Crystal & Symmetry & Theory & Result \\
\hline
OsHBrCl6 & P1 & r2SCAN+rVV10 & hull distance 82 meV per atom; cohesive energy per atom 2.76 eV/atom; density 3.47 g/cm^3; ΔHf (incl. SOC) -0.510 eV/atom \\
Cs2KF4 & I4/mmm & r²SCAN & total magnetic moment per atom 0.14 μB/atom \\